Calculated properties

Pt$_8$In$_2$As (space group P4/mmm, tetragonal) by r2SCAN, harmonic -> maximum phonon wavenumber at the r2SCAN level 236 cm-1, lowest cell-doubling phonon frequency (r2SCAN, negative if imaginary) 26 cm-1, ratio of upper to lower edge energy of the lowest-energy phonon gap with the r2SCAN meta-GGA (taken as 1 if gapless) 1.08, single-axis r.m.s. atomic displacement √⟨u²⟩ of Pt at T = 0 K (r2SCAN meta-GGA) 0.03097 Å, Pt-sublattice mean force constant at the r2SCAN level 147 N/m, single-axis r.m.s. atomic displacement √⟨u²⟩ of Pt at T = 298 K (r2SCAN meta-GGA) 0.075 Å
Y2NS (space group R-3m) by r2SCAN, harmonic -> maximum phonon wavenumber at the r2SCAN level 389 cm-1, lowest cell-doubling phonon frequency (r2SCAN, negative if imaginary) 95 cm-1, ratio of upper to lower edge energy of the lowest-energy phonon gap with the r2SCAN meta-GGA (taken as 1 if gapless) 1.08, harmonic ρc_v(298 K) from r2SCAN 2.064 MJ/(m³·K)